DFT results

CaLa12In3 (space group P4/mmm, No. 123) by DFT (r2SCAN) → total magnetic moment per atom 0.01 μB/atom
Cs2Ag2NpTe4 (space group C2/m) by r2SCAN+rVV10 → average Cs Bader charge 0.76 e, average Ag Bader charge 0.10 e, average Np Bader charge 1.71 e, average Te Bader charge -0.86 e
Mg3TiZn8 (space group P3m1) by DFT (r2SCAN) → nearest-neighbour spacing d(Zn–Zn) 2.49 angstrom, shortest Ti–Zn bond length 2.91 angstrom, shortest Mg–Zn bond length 2.93 angstrom
Zr2TiNi2Pd2As4 (space group Pm, No. 6), electrons as charge carriers by HSE06 + spin-orbit coupling → Seebeck coefficient at 600 K and a carrier concentration of 1e+18 cm⁻³ 2 μV/K, Seebeck coefficient at 600 K and a carrier concentration of 1e+19 cm⁻³ 1 μV/K, Seebeck coefficient at 600 K and a carrier concentration of 1e+20 cm⁻³ -8 μV/K, Seebeck coefficient at 600 K and a carrier concentration of 1e+21 cm⁻³ -59 μV/K